Computed values

Ga8 In3 Sn3 in Immm
functional: r2SCAN meta-GGA
Bader partial charge averaged over In sites: 0.28 e
Bader partial charge averaged over Ga sites: -0.10 e
Bader partial charge averaged over Sn sites: -0.01 e

Hg3 S1 Te2 in Cmc2$_1$
functional: r2SCAN+rVV10
bulk elastic modulus: 48 GPa

K4Ca4AsP3 in I4mm
functional: r2SCAN meta-GGA
V/N: 31.9 Å3/atom

Se1 Si1 Th1 in I4/mmm, sheared by +4.5% between the [110] and [001] axes
functional: WC
density of electronic states g(E) within roughly 0.2 eV on either side of the Fermi level: 0.170 states/eV per atom